DFT (PBEsol) run on OSc3Sn (Pm-3m) finished: lowest optical-branch frequency at the BZ center (negative for an imaginary mode) = 150.4 cm⁻¹, directionally averaged linear coefficient of thermal expansion (CTE) at 300 K = 12.65 ppm/°C, Grüneisen coefficient at a temperature of 300 K = 1.837, Cp at 300 K = 118.35 J/(mol K), S(298.15 K) = 150.00 J/(mol K)
r²SCAN+rVV10 run on Ca3Se2S (P-3m1) finished: phonon entropy Sph(50 K) = 13.8 J/(mol K), phonon entropy Sph(100 K) = 58.2 J/(mol K), phonon entropy Sph(200 K) = 137.4 J/(mol K), phonon entropy Sph(298 K) = 192.0 J/(mol K), phonon entropy Sph(600 K) = 293.4 J/(mol K), phonon entropy Sph(1000 K) = 369.0 J/(mol K)
DFT (r2SCAN) run on Fe2Ni8Cu (C2/m) finished: energy above the ground-state hull = 55 meV/atom, cohesion energy = 4.63 eV/atom, D(EF) = 0.85 per eV per atom, γ_bare = 22.0 mJ/(mol K²), mass density = 8.99 g/cm3
PBEsol+DMFT run on C2FeP2Ru3Sc2 (Cm) finished: Sommerfeld coefficient γ = 10.35 mJ/(mol K²)